Computed values

| Crystal | Space group | Method | Result |
|---|---|---|---|
| CaYMg2 | #123 | r2SCAN meta-GGA | energy above hull (E_hull) 13 meV atom⁻¹; crystal binding energy relative to isolated atoms 2.50 eV atom⁻¹; electronic DOS g(E_F) 0.69 per eV per atom; γ_bare 6.48 mJ/(mol K²); ρ 2.51 g/cm3 |
| ZrIr4Zn2Sn | #123 | r2SCAN meta-GGA | energy above hull (E_hull) 61 meV atom⁻¹; crystal binding energy relative to isolated atoms 5.54 eV atom⁻¹; electronic DOS g(E_F) 0.25 per eV per atom; γ_bare 4.64 mJ/(mol K²); ρ 14.92 g/cm3; formation enthalpy with spin-orbit coupling -0.462 eV atom⁻¹ |
| Nb3Ni4As4 | #6 | r2SCAN meta-GGA | energy above hull (E_hull) 0.0 meV atom⁻¹; crystal binding energy relative to isolated atoms 5.04 eV atom⁻¹; electronic DOS g(E_F) 0.57 per eV per atom; γ_bare 14.7 mJ/(mol K²); ρ 8.23 g/cm3 |
| Ni3Te4 | #166 | PBEsol+DMFT | linear specific heat coefficient γ 15.848 mJ/(mol K²) |